orthorhombic CuCsS₄(011) surface in #19, terminated by Cs over S, from the bulk band edges
functional: r2SCAN+rVV10
surface ionization energy: 4.02 eV